r2SCAN+rVV10 predicts that trigonal Bi2Sr2Te5 (space group P-3m1) has a unit cell volume (Z = 1) of 324.6 Å³. DFT-HSE06 predicts that monoclinic Ag2NiO4Pb (space group P2/m) (remark: not the ground state) has a cell volume of 112.8 Å³ and a number of formula units Z of 1. DFT-r2SCAN gives monoclinic Ga4O3 (space group C2/m) a cell volume V of 1854 Å³ and a number of atoms in the cell of 140. r2SCAN+U predicts that monoclinic Er8Mn3Mo5O28 (space group C2) has a volume of the conventional unit cell (Z = 2) of 1063 Å³ and a volume per atom of 12.08 Å³. OFR2 predicts that Hf2PbC (space group P63/mmc) has a conventional cell volume of 140.8 Å³ and a number of formula units Z of 2. r2SCAN+SOC predicts that tetragonal NNbRu (space group P4/nmm) has a volume of the conventional unit cell of 71.90 Å³ and a number of formula units Z of 2. revTPSS predicts that monoclinic KNaRb2S6 (space group Cm) has a unit cell volume of 559.3 Å³ and a number of formula units Z of 2. DFT-HSE06 gives orthorhombic La3P2Se (space group Immm) a cell volume V of 332.4 Å³ and a number of atoms in the cell of 12. vdW-DF-C09 gives orthorhombic Al4CoIrNi2 (space group Pmmm) a unit-cell volume of 98.24 Å³ and a number of atoms in the cell of 8. DFT-PBEsol predicts that Al5P2As3 (space group I-4m2) has a unit cell volume of 438.1 Å³ and a number of formula units Z of 2. r2SCAN+rVV10 predicts that orthorhombic PtS5Ta (space group Cmcm) has a unit cell volume (28 atoms) of 552.7 Å³. r2SCAN+rVV10 predicts that orthorhombic Co3MoN4 (space group Pmn2_1) has a cell volume of 156.9 Å³ and a number of formula units Z of 2.